{"compound": "Mg2SiTe2Se2", "space_group": "Fmm2", "method": "GGA-PBEsol", "polycrystalline transverse sound velocity [km s⁻¹]": 1.589, "Debye temperature from elastic constants [K]": 171.1}
{"compound": "Ta2InSe2S2", "space_group": "Cc", "system": "Cc order with 71% unlike pairs", "method": "PET-OMat-S (machine-learned potential)", "polycrystalline transverse sound velocity [km s⁻¹]": 1.625, "Debye temperature from elastic constants [K]": 184.4}
{"compound": "GaB4P4Sb", "space_group": "I-4", "method": "GGA-PBEsol", "polycrystalline transverse sound velocity [km s⁻¹]": 5.136, "Debye temperature from elastic constants [K]": 696.9}
{"compound": "Mn4Sb2AsP", "space_group": "P-3m1", "method": "GGA-PBEsol", "polycrystalline transverse sound velocity [km s⁻¹]": 2.056, "Debye temperature from elastic constants [K]": 276.8}